{"formula": "K2TeSe3", "sg": "#9", "xc": "LDA", "unit cell volume [Å³]": 742.6, "number of formula units Z": 4, "volume per atom [Å³]": 30.94}